Simulation summary

Crystal, Space group, Functional, Volume of the unit cell [Å³], Number of atoms in the cell
monoclinic ordered Rb0.5K0.5LaTe2, "C2/m, #12", PBE, 652.2, 16